Calculated properties

We ran r2SCAN+rVV10 on P21/m HfSe3(10-1) on F-43m InP(110) and found that its work of separation (WoS) is 0.60 J/m2, its smallest cross-interface atomic separation is 2.31 Å and its interfacial dipole energy is 1.12 eV.

When the Al(100)/AgYTe2(001) interface is calculated with r2SCAN+rVV10 (remark: this method failed a lab check: work of separation), the work of separation (WoS) is 0.54 J/m2.

We ran r2SCAN+rVV10 on a Cr(110) coating on β-gallia-type Al2O3(100) (remark: this method failed a lab check: a work of adhesion's change between two substrates) and found that its interfacial cleavage energy is 0.80 J/m2, its work of adhesion (lesser of the work of separation and twice the metal surface energy) is 0.80 J/m2 and its contact angle (CA) is 138 degrees. In experiments on Cr on Al2O3, the work of adhesion is 2.02 J/m² (single crystal, (0001) face, liquid metal).

When the ZrN(100)/Cs2TeCl6(100) interface is calculated with r2SCAN+rVV10 (remark: this method failed a lab check: work of separation), the work of separation (WoS) is 0.429 J/m2.